La5Ag4Cd (P4/mmm, no. 123) (biaxially strained by +2% in the (001) plane) was studied in r²SCAN, where its V/N equals 28.7 Å³ per atom.